DFT results

At the r2SCAN level, Sr2PdZn5 (Cmcm) shows a cell volume (32 atoms) of 676.2 Å³.

At the PBEsol level, trigonal CrFeSeTe (P3m1) shows a cell volume (Z = 1) of 68.44 Å³ and a volume per atom of 17.11 Å³.

According to r2SCAN+U, SrMo(PO4)2 (P-1) has a cell volume of 326.4 Å³ and a number of formula units Z of 2.

According to r2SCAN, beta-Bi2O3 has a cell volume (Z = 4) of 347.6 Å³ and a volume per atom of 17.38 Å³.

According to PET-MAD-S 1.6 (machine-learned potential), trigonal Ga3AlP2As2 (P3m1) has a cell volume of 172.6 Å³, a number of formula units Z of 1 and a volume per atom of 21.57 Å³.

According to r2SCAN, orthorhombic Ti2Ga3Al (Cmmm) has a cell volume of 184.8 Å³ and a number of atoms in the cell of 12.

At the r2SCAN level, monoclinic Mn2VS4 (C2/m) (remark: doubtful) shows a cell volume (14 atoms) of 248.3 Å³.

At the MACE-MPA-0 (machine-learned potential) level, HfW (P21/m) shows a cell volume of 74.22 Å³ and a number of formula units Z of 2.

At the r2SCAN level, Li3AlSe3 (P1) shows a cell volume (Z = 8) of 1184 Å³ and a volume per atom of 21.14 Å³.

At the SevenNet-0 (machine-learned potential) level, orthorhombic Au2Se3 (Fdd2) (remark: doubtful: it relaxed to a cell whose proportions differ from the given one's by over 8%) shows a cell volume (Z = 8) of 1043 Å³.

At the PBEsol level, monoclinic Si5GeN8 (Pm) shows a cell volume (14 atoms) of 150.9 Å³.

At the HSE06 level, monoclinic Na2AlScTe4 (P2/m) shows a cell volume (Z = 1) of 225.3 Å³.

According to HSE06, tetragonal Ba2GaNbO6 (P4/mmm) has a cell volume of 131.7 Å³, a number of formula units Z of 1 and a volume per atom of 13.17 Å³.

At the PBEsol level, monoclinic CaMgMo2O8 (P2) shows a cell volume of 141.9 Å³ and a number of atoms in the cell of 12.

At the CAM-B3LYP level, tetragonal AgGa4AlSe8 (P-42m) shows a cell volume (Z = 1) of 360.9 Å³ and a volume per atom of 25.78 Å³.

At the r2SCAN level, trigonal Ba6Ca4V6O25 (P-3) shows a cell volume of 644.9 Å³ and a number of formula units Z of 1.